Simulation summary

Calculations on Ge1 Mn1 Sc2 Si1 [C2/m, monoclinic] with r2SCAN meta-GGA yield a largest spin moment within a sphere of 3.13 μB.

With r2SCAN meta-GGA, we obtain for C1 Fe2 Ge2 La2 [C2/m, monoclinic] a largest spin moment within a sphere of 2.06 μB.

Calculations on CrZrSbO6 [P42nm] with r2SCAN+U yield a largest spin moment within a sphere of 2.46 μB and a best other order less best altermagnet of -1.0 meV per magnetic atom.

Calculations on Mn5 Ta1 V4 [P4/mmm, tetragonal] with r2SCAN meta-GGA yield a largest spin moment within a sphere of 2.76 μB.